DFT results

formula  symmetry  theory  result
LaPdAs  I41md, No. 109  r2SCAN+rVV10  cell volume V (12 atoms) 269.7 Å³; volume per atom 22.48 Å³
Mg3Cd2HgTe6  Cm, No. 8  r2SCAN  unit cell volume 829.3 Å³; number of atoms in the cell 24
Nb2CAs MAX phase  P63/mmc, No. 194  SevenNet-l3i5 (machine-learned potential)  volume of the unit cell 116.9 Å³; number of formula units Z 2
CdHg3MgSe5  Imm2  r2SCAN+D4  volume of the conventional unit cell 569.4 Å³; number of formula units Z 2
Y4PtTe3  Cmmm, No. 65  r2SCAN+rVV10  conventional cell volume (16 atoms) 452.5 Å³
BaCaZnS3  Cmcm, No. 63  PBEsol  cell volume 567.1 Å³; number of formula units Z 4
K2CuAsS4  Fddd  r2SCAN  volume of the unit cell 1718 Å³; number of formula units Z 8
Bi4Th3O8S4  I4/mmm, No. 139  r2SCAN+rVV10  unit cell volume (Z = 2) 697.3 Å³; volume per atom 18.35 Å³
Sc2Ni6B  Fm-3m, No. 225  r2SCAN  unit-cell volume (Z = 4) 423.7 Å³
KCl2  Fm-3m, No. 225  vdW-DF-cx  unit cell volume (12 atoms) 381.9 Å³
BiW2O7  P2/c, No. 13  r2SCAN  conventional cell volume 265.8 Å³; number of formula units Z 2
B2AsSb  P3m1  PBEsol  cell volume V (4 atoms) 63.01 Å³
TiVAl2  I4/mmm, No. 139  r2SCAN  volume of the unit cell (8 atoms) 122.4 Å³; volume per atom 15.30 Å³
ordered In0.4Ga0.6As  R3m, No. 160  PET-MAD-S 1.6 (machine-learned potential)  unit-cell volume (hexagonal axes, 30 atoms) 752.5 Å³
Tl5Te3  I4/mcm, No. 140  r2SCAN+rVV10  volume of the unit cell (32 atoms) 1015 Å³
KAg2P3  C2/c, No. 15  r2SCAN+rVV10  cell volume V (Z = 4) 506.4 Å³; volume per atom 21.10 Å³
CsUF6  R-3, No. 148  r2SCAN  cell volume (hexagonal axes) 461.8 Å³; number of formula units Z 3
alpha-Ti  P63/mmc  WC  volume of the conventional unit cell 33.53 Å³; number of atoms in the cell 2
CaLa3Zn4  P4/mmm, No. 123  r2SCAN  cell volume (Z = 1) 208.3 Å³
CaCu3Cr4O12  Im-3, No. 204  r2SCAN+U  unit-cell volume (40 atoms) 379.2 Å³
Ga5Al3PSb7  Pmm2  PET-OMAD-S (machine-learned potential)  unit-cell volume 440.2 Å³; number of atoms in the cell 16
Ba2CuFeS4  P-1, No. 2  r2SCAN  unit cell volume (Z = 2) 403.0 Å³; volume per atom 25.19 Å³
Ca15Bi32ZnO64  C2/m, No. 12  r2SCAN  cell volume 3846 Å³; number of atoms in the cell 224
monoclinic In2Ge2O7  -  r2SCAN  volume of the conventional unit cell 286.4 Å³; number of formula units Z 2
GaAl2P2Sb  Cm, No. 8  r2SCAN+SOC  volume of the unit cell 276.7 Å³; number of atoms in the cell 12
ZnAt2  P42/nmc, No. 137  HSE06+D3  unit-cell volume 243.3 Å³; number of atoms in the cell 6
CaAl2TiO6  R32, No. 155  PBEsol  unit-cell volume (hexagonal axes) 289.1 Å³; number of atoms in the cell 30; volume per atom 9.638 Å³
Ga4AsSb3  Amm2, No. 38  PBE  conventional cell volume 454.6 Å³; number of formula units Z 2; volume per atom 28.41 Å³
Sn  Pm-3m, No. 221  PBE  unit cell volume (1 atom) 29.25 Å³; volume per atom 29.25 Å³
KNbTe2  P-6m2, No. 187  SCAN  volume of the unit cell 111.7 Å³; number of atoms in the cell 4
Ca3Al4O9  Cmm2, No. 35  HSE06  unit cell volume 1206 Å³; number of formula units Z 6
MgSnN2  R-3m, No. 166  PET-OMat-S (machine-learned potential)  volume of the conventional unit cell (hexagonal axes, 12 atoms) 138.6 Å³